Formula	Space group	Method	Result
Hf2Ti2SSe7	P3m1	HSE06+D3(BJ)	cell volume 260.6 Å³; number of formula units Z 1
NaFeO3	R-3	r2SCAN meta-GGA	conventional cell volume (hexagonal axes) 326.7 Å³; number of atoms in the cell 30
TiWMoAl	F-43m	PET-OMat-S (machine-learned potential)	unit cell volume 251.1 Å³; number of atoms in the cell 16
rock salt LaAs	-	GGA-PBE	cell volume (Z = 4) 237.2 Å³; volume per atom 29.65 Å³